1. Zr2Ge (P-62m): r²SCAN G-modulus 72.6 GPa, Young modulus 183 GPa, ν 0.26, ρ_calc 6.94 g/cc, bulk modulus 127 GPa, universal anisotropy factor AU 0.20
2. Ca2Rh12Ge7 (P-6): r²SCAN G-modulus 65.6 GPa, Young modulus 175 GPa, ν 0.33, ρ_calc 9.24 g/cc, bulk modulus 176 GPa, universal anisotropy factor AU 0.32
3. ordered MgTe0.75S0.25 (Pmm2): r2SCAN+rVV10 G-modulus 15 GPa, Young modulus 40 GPa
4. ordered Ba0.5Ca0.5Ni2Ge (P-6m2): r²SCAN G-modulus 32.6 GPa, Young modulus 86.0 GPa, ν 0.32, ρ_calc 6.10 g/cc, bulk modulus 74.7 GPa, universal anisotropy factor AU 3.4
5. SrAu10Al2 (Fmmm): r²SCAN G-modulus 21.4 GPa, Young modulus 59.9 GPa, ν 0.40, ρ_calc 14.2 g/cc, bulk modulus 101 GPa, universal anisotropy factor AU 3.7
6. Zr3RuO (Cmcm): LDA G-modulus 77 GPa, Young modulus 203 GPa
7. Li4MnFe3O8 (C2/m): r2SCAN+U G-modulus 76 GPa, Young modulus 190 GPa
8. SrGa2(P2O7)2 (P-1): r²SCAN G-modulus 51.0 GPa, Young modulus 128 GPa, ν 0.26, ρ_calc 3.85 g/cc, bulk modulus 82.0 GPa, universal anisotropy factor AU 0.93
9. Ba3SeS2 (C2/c): r2SCAN+rVV10 G-modulus 25.4 GPa, Young modulus 64.1 GPa, ν 0.26, ρ_calc 4.55 g/cc, bulk modulus 44.4 GPa, universal anisotropy factor AU 1.0
10. WRh5Pt2 (I4/mmm): r²SCAN G-modulus 145 GPa, Young modulus 371 GPa, ν 0.28, ρ_calc 15.8 g/cc, bulk modulus 284 GPa, universal anisotropy factor AU 0.24
11. trimanganese tellurate (Mn3TeO6) (R-3): r²SCAN G-modulus 49 GPa, Young modulus 130 GPa
12. ScSbSe3 (R3m): r2SCAN+rVV10 G-modulus 23 GPa, Young modulus 58 GPa